{"compound": "tetragonal PtCu9Au2", "space_group": "P4/mmm", "method": "DFT (r2SCAN)", "mean imaginary part of the interband dielectric function from 800 to 2500 nm": 50}